CdHgZn2S4 (P-42m) / vdW-DF-cx (remark: doubtful: the differences between the cells may be largely numerical noise or rounding; without LO-TO splitting) / maximum zone-center phonon frequency (no LO-TO splitting) 304 cm-1